First-principles data

Zn3Al2SeS5 [R3] | the study of doping limits (r2SCAN, against HSE06's band edges) | n-type doping limit below the conduction band minimum: 1.02 eV | lowest Fermi level attainable by p-type doping, referenced to the VBM: 0.78 eV
chalcopyrite BCuS2 | the study of doping limits (r2SCAN, against HSE06's band edges) | n-type doping limit below the conduction band minimum: 1.49 eV | lowest Fermi level attainable by p-type doping, referenced to the VBM: -0.73 eV | larger of the n-type and p-type doping limits: 1.49 eV
wurtzite ZnO [P63mc] | the study of doping limits (r2SCAN, against HSE06's band edges) | n-type doping limit below the conduction band minimum: -1.92 eV | lowest Fermi level attainable by p-type doping, referenced to the VBM: -0.02 eV
Zr2N2Se [P63/mmc] | the study of doping limits (r2SCAN, against HSE06's band edges) | n-type doping limit below the conduction band minimum: -1.422 eV | lowest Fermi level attainable by p-type doping, referenced to the VBM: -0.06 eV
CaTm2O4 [Cmcm] | the study of doping limits (r2SCAN, against HSE06's band edges) | n-type doping limit below the conduction band minimum: -0.02 eV | lowest Fermi level attainable by p-type doping, referenced to the VBM: 1.54 eV
barium zincate (BaZnO2) [P3_121, #152] | the study of doping limits (r2SCAN, against HSE06's band edges) | n-type doping limit below the conduction band minimum: 0.43 eV | lowest Fermi level attainable by p-type doping, referenced to the VBM: 0.45 eV
Bi2Se2S [Pnma] | the study of doping limits (r2SCAN+rVV10, against HSE06's band edges) | n-type doping limit below the conduction band minimum: -0.01 eV | lowest Fermi level attainable by p-type doping, referenced to the VBM: 0.24 eV
Bi2SeS2 [R-3m] | the study of doping limits (r2SCAN+rVV10, against HSE06's band edges) | n-type doping limit below the conduction band minimum: -0.183 eV | lowest Fermi level attainable by p-type doping, referenced to the VBM: 0.37 eV